First-principles data

[HSE06, with r²SCAN's spin-orbit correction] BaC4O4 (space group I4/mcm): calculated band gap energy Eg of the photodiode material = 4.15 eV